DFT results

Within PET-OMAD-S (machine-learned potential), CuSc<sub>2</sub>Ge<sub>3</sub> in P-6m2 is found to have a Hill shear modulus of 21.08 GPa, an E<sub>VRH</sub> of 57.83 GPa, an isotropic Poisson ratio (VRH) of 0.372, a longitudinal wave speed c<sub>L</sub> in a polycrystal of 4.120 km/s, a polycrystalline shear wave velocity of 1.861 km/s and a θ<sub>D</sub>^el of 243.5 K. When GaSb (F-43m) is measured, the C44 is 43.22 GPa (single crystal, 300 K). zinc-blende GaSb in F-43m was studied in SCAN, where its second-order elastic constant C<sub>33</sub> equals 86.7 GPa, its second-order elastic constant C<sub>44</sub> equals 43.3 GPa and its second-order elastic constant C<sub>66</sub> equals 43.3 GPa. Within GW (G₀W₀@r²SCAN), Mo<sub>3</sub>Mg<sub>2</sub>O<sub>8</sub> in P6<sub>3</sub>mc is found to have a computed E<sub>g</sub> of 3.11 eV. Within PET-OMat-S (machine-learned potential), AuNi<sub>2</sub>Pd<sub>9</sub> in P4/mmm is found to have a second-order elastic constant C<sub>44</sub> of 72.69 GPa, an isotropic Poisson ratio (VRH) of 0.371, a longitudinal wave speed c<sub>L</sub> in a polycrystal of 4.287 km/s, a polycrystalline shear wave velocity of 1.943 km/s and a θ<sub>D</sub>^el of 265.3 K. HfFeIr4Zn2 in P4/mmm was studied in r²SCAN, where its DOS(E<sub>F</sub>) equals 0.19 per eV per atom. IrAsS in P213 (on the lattice of IrSbS) was studied in r²SCAN, where its static dielectric constant equals 18.7. Within r²SCAN+U, a random mixed crystal of Mg<sub>0.75</sub>Co<sub>0.25</sub>CrO<sub>4</sub> in Cmcm is found to have an atomic volume of 12.0 Å3/atom. a tetragonal Ca<sub>4</sub>Sb<sub>2</sub>O(001)/tetragonal SnF<sub>4</sub>(001) heterostructure was studied in r²SCAN+rVV10 with HSE06 band edges, where its valence band discontinuity ΔE<sub>v</sub> (positive if higher in the film) equals 5.78 eV and its conduction band discontinuity ΔE<sub>c</sub> (positive if higher in the film) equals 1.60 eV. Holes in BaPt4As6 in C2/c was studied in r²SCAN with spin–orbit coupling (remark: The undoped crystal's own electrons and holes change the coefficient by 10 μV/K or more up to 10¹⁸ per cm³ at 600 K and up to 10¹⁹ at 900 K, and the second set's often at heavier doping and lower temperature too. Those values, of which some even have their sign reversed, hang on the gap, and on giving electrons and holes the same relaxation time. r2SCAN usually makes a gap too narrow. HSE06 gives these bands a gap of 0.64 eV), where its absolute Seebeck coefficient S(T = 300 K) at doping level N = 1e+18 cm⁻³ equals 469 uV/K, its absolute Seebeck coefficient S(T = 300 K) at doping level N = 1e+19 cm⁻³ equals 280 uV/K, its absolute Seebeck coefficient S(T = 300 K) at doping level N = 1e+20 cm⁻³ equals 139 uV/K and its absolute Seebeck coefficient S(T = 300 K) at doping level N = 1e+21 cm⁻³ equals 37 uV/K. Electrons in the conduction band of Ti<sub>3</sub>HfBa<sub>4</sub>O<sub>12</sub> in I4mm was studied in HSE06 with spin–orbit coupling, where its absolute Seebeck coefficient S(T = 300 K) at doping level N = 1e+18 cm⁻³ equals -505 uV/K, its absolute Seebeck coefficient S(T = 300 K) at doping level N = 1e+19 cm⁻³ equals -310 uV/K, its absolute Seebeck coefficient S(T = 300 K) at doping level N = 1e+20 cm⁻³ equals -137 uV/K and its absolute Seebeck coefficient S(T = 300 K) at doping level N = 1e+21 cm⁻³ equals -58 uV/K. Within r²SCAN, AuPd<sub>2</sub>Ba<sub>4</sub> in I-42d is found to have an ε<sub>1</sub> at 633 nm of -2.7 and an ε<sub>2</sub> at 633 nm of 8.0. Holes in KSbO2 in C2/c was studied in HSE06 with spin–orbit coupling, where its absolute Seebeck coefficient S(T = 600 K) at doping level N = 1e+18 cm⁻³ equals 753 uV/K, its absolute Seebeck coefficient S(T = 600 K) at doping level N = 1e+19 cm⁻³ equals 555 uV/K, its absolute Seebeck coefficient S(T = 600 K) at doping level N = 1e+20 cm⁻³ equals 357 uV/K and its absolute Seebeck coefficient S(T = 600 K) at doping level N = 1e+21 cm⁻³ equals 166 uV/K.